Li$_{4}$(O$_{2}$)F$_{2}$ in No. 194 by the Bethe-Salpeter equation for an X-ray absorption spectrum (on r2SCAN's bands) => Bethe–Salpeter O 1s photoabsorption cross section at the lowest-energy peak 5.71 Mb
(NO)(PF$_{6}$) in No. 146 by the Bethe-Salpeter equation for an X-ray absorption spectrum (on r2SCAN's bands) => Bethe–Salpeter O 1s photoabsorption cross section at the lowest-energy peak 10.57 Mb
OF in No. 5 by the Bethe-Salpeter equation for an X-ray absorption spectrum (on r2SCAN's bands) => Bethe–Salpeter O 1s photoabsorption cross section at the lowest-energy peak 7.41 Mb